DFT results

Q: What does r²SCAN+rVV10 give for potassium technetium bromide (KTcBr5) in P-1?
A: The net spin moment is 0.00 μB per atom.

Task: estimate the r²SCAN result for strontium cadmium zirconium sulfide (Sr2CdZrS5) in Cmc21.
Answer: m*_h,a 0.62 m_e, c-axis hole effective mass 1.2 m_e and effective mass of holes in the b direction 2.3 m_e

Task: estimate the r²SCAN with spin–orbit coupling result for VMnCoAl in P4mm.
Answer: orbital magnetic moment of vanadium with spins along c -0.003 μ_B and orbital magnetic moment of vanadium with spins along the a axis -0.003 μ_B

Task: estimate the r²SCAN+rVV10 result for a (102) slab of silver gold telluride (AgAuTe4) in P2/c (terminated by 2 Te, with AgAu beneath).
Answer: specific surface energy 0.58 J m-2

Q: What does r²SCAN give for the Ag-Au-Zn compound AgAuZn2 in Fm-3m?
A: The superconducting pairing gap is 0.049 meV, the λ_L is 26 nm, the SC coherence length (ξ) is 4400 nm, the Sommerfeld constant γ including the electron-phonon factor (1 + λ) is 3.2 mJ/(K² mol of formula units), the total density of states at E_F (spin up + spin down) is 0.23 per eV per atom and the ħω_p is 9.3 eV.

Q: What does r²SCAN give for WV2C2 in R-3m (on the lattice of TiV2C2)?
A: The average nearest-neighbor distance ⟨d_NN⟩ is 2.034 Å and the mean distance between the tungsten site and the 6 closest atoms is 2.170 Å.

Task: estimate the r²SCAN result for the Ti-Rh-In compound Ti4Rh5In in P4/mmm.
Answer: Fermi-level density of states 0.98 per eV per atom

Q: What does r²SCAN+U give for LaNiO2 in P4/mmm?
A: The worst-axis resistivity scaling figure of merit ρ_0 × λ is 532 ×10⁻¹⁶ Ω m².

Task: estimate the r²SCAN result for BaEuAg2P2 in P-3m1.
Answer: formation enthalpy -0.89 eV per atom

Q: What does r²SCAN give for interstitial lithium in amorphous titanium-oxygen (33.3 at.% Ti and 66.7 at.% O) (mean over sites, Fermi level at the valence band's top, against bcc Li) (remark: the same calculation in HSE06 failed its lab check; a learned potential made the glass)?
A: The defect formation enthalpy in charge state +1 is -4.90 eV and the defect formation enthalpy in charge state 0 is -2.05 eV.

Task: estimate the r²SCAN+rVV10 result for C13H10BrNO2 in P-1.
Answer: distance to the convex hull 234 meV atom⁻¹, E_coh per atom 5.18 eV per atom and density 1.77 g/cc

Q: What does r²SCAN give for the Ni-Au-Zn compound Ni6AuZn5 in P2/m?
A: The per-atom electron population of the occupied Ni(3d) states is 9.1, the centre of gravity of the occupied Ni 3d states with respect to the Fermi energy is -1.58 eV, the per-atom electron population of the occupied Au(5d) states is 9.7, the centre of gravity of the occupied Au 5d states with respect to the Fermi energy is -5.26 eV, the per-atom electron population of the occupied Zn(3d) states is 10 and the centre of gravity of the occupied Zn 3d states with respect to the Fermi energy is -7.37 eV.